Calculated properties

Compound	Symmetry	Theory	Result
Zr2HfSSe5	Cm, #8	rev-vdW-DF2	unit-cell volume 446.2 Å³; number of atoms in the cell 18
AgAl5Te8	P-42m	r2SCAN+rVV10	unit-cell volume (14 atoms) 435.3 Å³; volume per atom 31.09 Å³